Task: estimate the r2SCAN0 result for fergusonite NbO4Sm.
Answer: volume 12.7 Å3/atom

Q: What does r²SCAN give for NbSTa (P4/nmm, tetragonal)?
A: The volume is 17.3 Å3/atom.

Q: What does r²SCAN give for Al8CdNi6SiTb2 (Cmmm, orthorhombic)?
A: The volume is 15.1 Å3/atom.

Task: estimate the r²SCAN result for Ni5Pd (Cmmm, orthorhombic).
Answer: volume 11.3 Å3/atom

Q: What does AM05 give for CuHf2Ru (Fm-3m, cubic)?
A: The volume is 16.4 Å3/atom.

Q: What does r²SCAN give for ordered Cd0.4Zn0.6Se (I-4m2, tetragonal)?
A: The volume is 25.0 Å3/atom.

Q: What does GGA-PBEsol give for V6GaSb (Pm-3)?
A: The volume is 13.9 Å3/atom.

Task: estimate the mBEEF result for SbSiV (P4/nmm, tetragonal).
Answer: volume 15.9 Å3/atom

Q: What does optPBE-vdW give for Li2NbO6P (R-3, rhombohedral)?
A: The volume is 9.1 Å3/atom.

Q: What does rVV10 give for S2Sb4SeTe3 (Cm, monoclinic)?
A: The volume is 30.0 Å3/atom.

Q: What does r2SCAN+U+rVV10 give for Al2Br2I6Mn (C2/m, monoclinic)?
A: The volume is 39.2 Å3/atom.

Task: estimate the r²SCAN result for CoPt15Zn4 (P4/mmm).
Answer: volume 14.7 Å3/atom